Calculated properties

Mo₂Pd₄Pt₃ (P-1)
functional: r2SCAN
interband ε2 (3 eV): 21
interband ε2 (5 eV): 6.3

Ba2Sr2Pt3 (C2/m)
functional: r2SCAN
interband ε2 (0.5 eV): 36
interband ε2 (0.75 eV): 28
interband ε2 (1 eV): 20
interband ε2 (1.25 eV): 13
interband ε2 (1.5 eV): 11
interband ε2 (2 eV): 8.4

BaAu₂Sn₄ (P4₂/mnm)
functional: r2SCAN
interband ε2 (3 eV): 13
interband ε2 (5 eV): 4.8

La₂Ir₄ZnAs₃ (P-4m2)
functional: r2SCAN
interband ε2 (0.5 eV): 33
interband ε2 (0.75 eV): 19
interband ε2 (1 eV): 25
interband ε2 (1.25 eV): 22
interband ε2 (1.5 eV): 18
interband ε2 (2 eV): 17

Sc₂Pd₃Au₃ (R32)
functional: r2SCAN
interband ε2 (3 eV): 15
interband ε2 (5 eV): 8.5

BaPdIn₅ (P4/mmm)
functional: r2SCAN
interband ε2 (0.5 eV): 51
interband ε2 (0.75 eV): 49
interband ε2 (1 eV): 53
interband ε2 (1.25 eV): 47
interband ε2 (1.5 eV): 36
interband ε2 (2 eV): 17

Ca3AgSn12 (P4/mmm)
functional: r2SCAN
interband ε2 (0.5 eV): 239
interband ε2 (0.75 eV): 152
interband ε2 (1 eV): 80
interband ε2 (1.25 eV): 51
interband ε2 (1.5 eV): 36
interband ε2 (2 eV): 17

Ni2TiSn (Fm-3m)
functional: r2SCAN
interband ε2 (3 eV): 28
interband ε2 (5 eV): 8.2

LaWC₂ (Pnma)
functional: r2SCAN
interband ε2 (3 eV): 12
interband ε2 (5 eV): 9.3

Sc₃Ni₂PdSn₃ (P-62m)
functional: r2SCAN
interband ε2 (3 eV): 15
interband ε2 (5 eV): 9.5

BaAg3Al2 (Cmcm)
functional: r2SCAN
interband ε2 (3 eV): 11
interband ε2 (5 eV): 4.9

HfZrNi (Fddd)
functional: r2SCAN
interband ε2 (3 eV): 12
interband ε2 (5 eV): 7.1

PtAgAu4 (Cmmm)
functional: r2SCAN
interband ε2 (0.5 eV): 57
interband ε2 (0.75 eV): 31
interband ε2 (1 eV): 27
interband ε2 (1.25 eV): 17
interband ε2 (1.5 eV): 16
interband ε2 (2 eV): 14

Ta₃SiC (Cmcm)
functional: r2SCAN
interband ε2 (0.5 eV): 50
interband ε2 (0.75 eV): 43
interband ε2 (1 eV): 39
interband ε2 (1.25 eV): 37
interband ε2 (1.5 eV): 29
interband ε2 (2 eV): 20

TaCrB2 (Amm2)
functional: r2SCAN
interband ε2 (3 eV): 16
interband ε2 (5 eV): 13

TiCrGe (I4/mmm)
functional: r2SCAN
interband ε2 (3 eV): 14
interband ε2 (5 eV): 12

Ca3Ga2Si2 (Immm)
functional: r2SCAN
interband ε2 (3 eV): 14
interband ε2 (5 eV): 7.5

Ni2CuZn5 (I4/mmm)
functional: r2SCAN
interband ε2 (3 eV): 18
interband ε2 (5 eV): 8.5

La₄SnS₃ (I4/mmm)
functional: r2SCAN+rVV10
interband ε2 (0.5 eV): 21
interband ε2 (0.75 eV): 9.4
interband ε2 (1 eV): 5.5
interband ε2 (1.25 eV): 6.7
interband ε2 (1.5 eV): 6.6
interband ε2 (2 eV): 7.4

Ba₂RhPtGe (P4/nmm)
functional: r2SCAN
interband ε2 (0.5 eV): 26
interband ε2 (0.75 eV): 23
interband ε2 (1 eV): 15
interband ε2 (1.25 eV): 17
interband ε2 (1.5 eV): 13
interband ε2 (2 eV): 11

Sr2YbReO6 (Fm-3m)
functional: r2SCAN
interband ε2 (3 eV): 0.56
interband ε2 (5 eV): 4.2

NbRu₃P₂ (Pmc2₁)
functional: r2SCAN
interband ε2 (3 eV): 23
interband ε2 (5 eV): 13

BaTl₃ (Cmcm)
functional: r2SCAN
interband ε2 (0.5 eV): 48
interband ε2 (0.75 eV): 40
interband ε2 (1 eV): 42
interband ε2 (1.25 eV): 34
interband ε2 (1.5 eV): 27
interband ε2 (2 eV): 17

HfNbB₄ (P6/mmm)
functional: r2SCAN
interband ε2 (3 eV): 13
interband ε2 (5 eV): 8.7